Calculated properties

Mn2FeZn (P4mm, #99) by r2SCAN => unscreened Drude plasma energy 3.25 eV, lowest of the three principal unscreened plasma energies 2.35 eV, energy of the lowest-lying plasmon 12.38 eV, plasmonic figure of merit −ε′/ε″ at 633 nm 0.43, solar absorptance α_s (opaque) 37 %, luminous transmittance of a 10 nm thick film 29 %
La2Cu4GaGe3 (P-4m2, #115) by r2SCAN => unscreened Drude plasma energy 4.81 eV, lowest of the three principal unscreened plasma energies 3.84 eV, energy of the lowest-lying plasmon 14.35 eV, solar absorptance α_s (opaque) 43 %, luminous transmittance of a 10 nm thick film 29 %, hyperbolic window width 0.00 eV
La2Pd5P2 (P4/mmm, #123) by r2SCAN => unscreened Drude plasma energy 2.52 eV, energy of the lowest-lying plasmon 13.03 eV, solar absorptance α_s (opaque) 47 %, luminous transmittance of a 10 nm thick film 22 %, hyperbolic window width 0.00 eV, mean interband ε″ (800–2500 nm) 34
YRh4Zn3 (P4/mmm) by r2SCAN => unscreened Drude plasma energy 4.87 eV, lowest of the three principal unscreened plasma energies 4.67 eV, energy of the lowest-lying plasmon 13.05 eV, solar absorptance α_s (opaque) 42 %, luminous transmittance of a 10 nm thick film 25 %, hyperbolic window width 0.00 eV
BaZn2In2 (P4/nmm, #129) by r2SCAN => unscreened Drude plasma energy 5.30 eV, lowest of the three principal unscreened plasma energies 4.75 eV, energy of the lowest-lying plasmon 10.42 eV, plasmonic figure of merit −ε′/ε″ at 633 nm 0.23, solar absorptance α_s (opaque) 38 %, luminous transmittance of a 10 nm thick film 27 %
Ti6C4P (Cmcm, #63) by r2SCAN => unscreened Drude plasma energy 2.47 eV, lowest of the three principal unscreened plasma energies 1.64 eV, energy of the lowest-lying plasmon 21.19 eV, solar absorptance α_s (opaque) 49 %, luminous transmittance of a 10 nm thick film 25 %, hyperbolic window width 0.00 eV
ScPd8Ga2 (C2/m) by r2SCAN => unscreened Drude plasma energy 4.11 eV, lowest of the three principal unscreened plasma energies 3.61 eV, plasmonic figure of merit −ε′/ε″ at 633 nm 0.25, solar absorptance α_s (opaque) 38 %, luminous transmittance of a 10 nm thick film 25 %, hyperbolic window width 0.00 eV
SrNiSn3 (Pmn2_1, #31) by r2SCAN => unscreened Drude plasma energy 3.04 eV, lowest of the three principal unscreened plasma energies 2.66 eV, energy of the lowest-lying plasmon 12.75 eV, plasmonic figure of merit −ε′/ε″ at 633 nm 0.14, solar absorptance α_s (opaque) 38 %, luminous transmittance of a 10 nm thick film 19 %
SrRhIrGa2 (I-4m2) by r2SCAN => unscreened Drude plasma energy 2.38 eV, lowest of the three principal unscreened plasma energies 2.17 eV, energy of the lowest-lying plasmon 13.04 eV, plasmonic figure of merit −ε′/ε″ at 633 nm 0.25, solar absorptance α_s (opaque) 42 %, luminous transmittance of a 10 nm thick film 29 %
CsCl-type HfRu by r2SCAN => unscreened Drude plasma energy 4.19 eV, energy of the lowest-lying plasmon 12.86 eV, solar absorptance α_s (opaque) 48 %, luminous transmittance of a 10 nm thick film 22 %, mean interband ε″ (800–2500 nm) 26
Li2PtAu5 (I4/mmm, #139) by r2SCAN => unscreened Drude plasma energy 6.04 eV, plasmonic figure of merit −ε′/ε″ at 633 nm 0.76, solar absorptance α_s (opaque) 30 %, luminous transmittance of a 10 nm thick film 31 %, hyperbolic window width 0.00 eV, mean interband ε″ (800–2500 nm) 40
SrPt3Ge (P4/nmm, #129) by r2SCAN => unscreened Drude plasma energy 3.17 eV, lowest of the three principal unscreened plasma energies 2.74 eV, energy of the lowest-lying plasmon 13.04 eV, plasmonic figure of merit −ε′/ε″ at 633 nm 0.16, solar absorptance α_s (opaque) 40 %, luminous transmittance of a 10 nm thick film 20 %